compound & space group & functional & result \\
\hline
hexagonal scandium zinc silicide (Sc$_{3}$Zn$_{4}$Si$_{2}$) & P-62m & HSE06 hybrid DFT & unit-cell volume (9 atoms) 150.2 Å³ \\
Hf4InC3 & P63/mmc & DFT (PBEsol) & unit-cell volume 237.0 Å³; number of formula units Z 2; volume per atom 14.81 Å³ \\
orthorhombic ZrSi$_{2}$NbN$_{4}$ & Cmmm & DFT (PBE) & unit-cell volume 177.4 Å³; number of atoms in the cell 16 \\
HfTi5C6 & C2/m & r2SCAN meta-GGA & unit-cell volume 253.2 Å³; number of atoms in the cell 24 \\
pyrite-type nickel diselenide & Pa-3 & rVV10 & unit-cell volume (12 atoms) 219.4 Å³ \\
monoclinic GST & Cm & SevenNet-l3i5 (machine-learned potential) & unit-cell volume (18 atoms) 580.3 Å³ \\
In2Ga2PAs3 & P3m1 & rMS-RPBEl & unit-cell volume 204.7 Å³; number of formula units Z 1 \\
wadeite-type K$_2$O$_9$Si$_3$Ti & - & HSE06 hybrid DFT & unit-cell volume (30 atoms) 399.0 Å³ \\
alpha-Bi2O2(SeO3) & Aem2 & HSE06 hybrid DFT & unit-cell volume 1059 Å³; number of atoms in the cell 64 \\
orthorhombic intermetallic Cr$_{5}$Ru$_{3}$ & Cmmm & DFT (PBEsol) & unit-cell volume 196.2 Å³; number of formula units Z 2; volume per atom 12.26 Å³ \\
tetragonal Th$_{5}$BSb$_{4}$ & I4/m & r²SCAN+rVV10 & unit-cell volume 601.6 Å³; number of atoms in the cell 20 \\
triclinic thallium tantalum selenide (Tl$_{4}$Ta$_{2}$Se$_{11}$) & P-1 & r²SCAN+rVV10 & unit-cell volume (34 atoms) 957.1 Å³ \\
tetragonal Co$_{2}$LaGeP & I4mm & MACE-MPA-0 (machine-learned potential) & unit-cell volume 161.0 Å³; number of formula units Z 2; volume per atom 16.10 Å³ \\
orthorhombic hafnium scandium manganese germanide (HfSc$_{2}$Mn$_{3}$Ge$_{3}$) & Amm2 & HSE12s & unit-cell volume (Z = 2) 327.8 Å³; volume per atom 18.21 Å³ \\
orthorhombic lithium niobate & Cmcm & r²SCAN+rVV10 & unit-cell volume (Z = 4) 228.8 Å³ \\
rhombohedral strontium palladium hydride (SrPdH$_{2}$) & R-3m & r2SCAN meta-GGA & unit-cell volume (hexagonal axes) 207.1 Å³; number of formula units Z 3 \\
Ti3CdTlB4 & R3m & r2SCAN meta-GGA & unit-cell volume (hexagonal axes) 336.1 Å³; number of formula units Z 3; volume per atom 12.45 Å³ \\
monoclinic TcO(SO$_{4}$)·H$_{2}$O & C2/m & r2SCAN meta-GGA & unit-cell volume (40 atoms) 471.6 Å³ \\
monoclinic K$_{3}$BSb$_{2}$ & C2/c & PET-MAD-S 1.6 (machine-learned potential) & unit-cell volume (24 atoms) 892.0 Å³; volume per atom 37.17 Å³ \\
tetragonal barium hafnium zirconium oxide (Ba$_{3}$HfZrO$_{7}$) & I4mm & DFT (PBEsol) & unit-cell volume 378.3 Å³; number of formula units Z 2 \\
orthorhombic calcium nickel silicide (CaNi$_{5}$Si$_{3}$) & Cmcm & r2SCAN meta-GGA & unit-cell volume 489.2 Å³; number of atoms in the cell 36; volume per atom 13.59 Å³ \\
hexagonal intermetallic TmZnSn & P6$_{3}$/mmc & DFT (PBEsol) & unit-cell volume (6 atoms) 130.9 Å³; volume per atom 21.81 Å³ \\
Li2InGaO4 & P-3m1 & DFT (PBE) & unit-cell volume 100.3 Å³; number of formula units Z 1; volume per atom 12.53 Å³ \\
tetragonal rubidium sodium zinc arsenide (RbNa$_{2}$Zn$_{3}$As$_{3}$) & P4/nmm & r2SCAN meta-GGA & unit-cell volume (18 atoms) 400.3 Å³; volume per atom 22.24 Å³ \\
rhombohedral AlSi$_{4}$C$_{4}$N & R3m & r2SCAN meta-GGA & unit-cell volume (hexagonal axes, 30 atoms) 311.1 Å³ \\
CdInAlSe4 & I-4 & r2SCAN meta-GGA & unit-cell volume 392.3 Å³; number of formula units Z 2 \\
GeSb4S7 & P-3m1 & r²SCAN+rVV10 & unit-cell volume (12 atoms) 282.7 Å³ \\
trigonal Al$_{2}$Ta$_{4}$CN & P-31m & PET-OMat-S (machine-learned potential) & unit-cell volume 344.3 Å³; number of atoms in the cell 24; volume per atom 14.34 Å³ \\
tetragonal intermetallic WZnAl$_{2}$ & I4/mmm & DFT (PBEsol) & unit-cell volume (Z = 2) 115.9 Å³ \\
tetragonal tin lead silicide (Sn$_{8}$PbSi) & I-4 & r2SCAN meta-GGA & unit-cell volume (Z = 2) 682.1 Å³; volume per atom 34.11 Å³ \\
tetragonal Ni$_{2}$Co$_{4}$ScLaC$_{2}$ & I4/mmm & DFT (PBEsol) & unit-cell volume 232.7 Å³; number of atoms in the cell 20; volume per atom 11.63 Å³ \\
tetragonal silver aluminate & I-42d & r²SCAN+D4 & unit-cell volume (Z = 4) 200.3 Å³ \\